First-principles data

Within DFT-r2SCAN, a neutral Al vacancy in rhombohedral LaAlO3 in R-3c (Al-rich) is found to have an E_form of 13.02 eV. Sc6AsSe5 in C2/m, no. 12 was studied in DFT-r2SCAN, where its density of states at the Fermi energy equals 0.49 per eV per atom. KInSe2 in C2/c was studied in r²SCAN+rVV10, where its elastic stiffness C44 equals 3.9 GPa, its elastic stiffness C55 equals 4.8 GPa, its elastic stiffness C66 equals 21.8 GPa, its elastic stiffness C15 equals 3.5 GPa, its elastic stiffness C25 equals 2.5 GPa and its elastic stiffness C35 equals 6.1 GPa. Within r²SCAN with HSE06 band edges, an arsenic substitutional on sulfur in skutterudite Co2Ge3S3 in R-3, no. 148 (18f (0.05, 0.45, 0.1), growth conditions giving the lowest defect formation energy) is found to have a formation energy ΔE_f with the Fermi level at the center of the bandgap of -0.10 eV. Within DFT-r2SCAN, Sc4RhPd2Ag in R-3m, no. 166 is found to have a volume per atom of 18.1 Å³ per atom. Within r²SCAN+SOC, electron transport in Y3In3TiS8 in R-3m, no. 166 (remark: The undoped crystal's own electrons and holes change the coefficient by 10 μV/K or more up to 10²⁰ per cm³ at 300 K, up to 10²⁰ at 600 K and up to 10²¹ at 900 K, and the second set's often at heavier doping and lower temperature too. Those values, of which some even have their sign reversed, hang on the gap, and on giving electrons and holes the same relaxation time. r2SCAN usually makes a gap too narrow. HSE06 gives these bands a gap of 0.30 eV) is found to have a maximum power factor per unit relaxation time (PF/τ) at room temperature of 7.7 ×10¹⁰ W/(m K² s), a maximum power factor per unit relaxation time (PF/τ) at 600 K of 18 ×10¹⁰ W/(m K² s) and a maximum power factor per unit relaxation time (PF/τ) at 900 K of 21 ×10¹⁰ W/(m K² s). potassium trimolybdate (K2Mo3O10) in C2/c, no. 15 was studied in r²SCANh, where its theoretical bandgap equals 4.66 eV. Sr2Ni4SnSi in P-3m1, no. 164 was studied in DFT-r2SCAN, where its E_form equals -0.35 eV atom⁻¹. amorphous Co0.79Y0.21 was studied in DFT-r2SCAN (remark: a learned potential made the glass; this method failed its lab check), where its lattice thermal conductivity at room temperature equals 0.64 W/m·K. 6H-SiC in P63mc (+0.75% shear strain between [1-100] and [11-20]) was studied in PET-OMAD-S (machine-learned potential), where its elastic strain energy equals 0.313 meV/atom and its shear stress equals 1.312 GPa. Sc6GeTe2Se3 in C2/m was studied in DFT-r2SCAN, where its principal EFG component V_zz at the Ge site equals -1.28 ×10²¹ V/m², its η_Q(Ge) equals 0.08, its magnitude of the Ge quadrupole coupling constant equals 6.09 MHz, its maximum germanium nuclear quadrupole resonance (NQR) frequency equals 1.01 MHz, its principal EFG component V_zz at the Te site equals 0.73 ×10²¹ V/m² and its η_Q(Te) equals 0.55. Within DFT-r2SCAN, La(SO4)Cl in P21/c, no. 14 is found to have a heat capacity per unit mass at constant volume and 298 K of 0.458 J/(g K).